Simulation summary

Within r2SCAN, Pd2Ag3Au2 in C2/m is found to have an E_above_hull of 3 meV atom⁻¹, a cohesion energy of 3.49 eV atom⁻¹, a DOS at E_F of 0.29 per eV per atom, a bare electronic specific heat coefficient γ of 4.69 mJ/(mol K²), a density of 13.31 g cm⁻³ and an energy of formation including the spin-orbit interaction of -0.113 eV atom⁻¹.